Simulation summary

* RbKNpO4 (I4mm, No. 107): r2SCAN meta-GGA volume of the unit cell 253.0 Å³, number of atoms in the cell 14